Calculated properties

molybdenum zirconium nitride (Mo3ZrN4) in No. 187 by DFT-PBEsol => lowest optical phonon at the zone centre (negative if imaginary) 94.46 cm⁻¹, resistivity from phonons at 300 K (in the basal plane) 34.68 μΩ cm, resistivity from phonons at 300 K (along c) 520.4 μΩ cm, electron-phonon coupling constant λ 0.902, electrons' mean free path at 300 K 3.239 nm
α-Ta2C in P-3m1, -2.4% biaxial strain in the (0001) plane by PET-MAD-S 1.6 (machine-learned potential) => lowest optical phonon at the zone centre (negative if imaginary) 117.9 cm⁻¹